Simulation summary

La2GeI2 [R-3m, no. 166] by r2SCAN -> volume of the conventional unit cell (hexagonal axes, Z = 3) 587.0 Å³, volume per atom 39.13 Å³
KLaSeTe [R3m, no. 160] by LDA -> unit cell volume (hexagonal axes, Z = 3) 394.5 Å³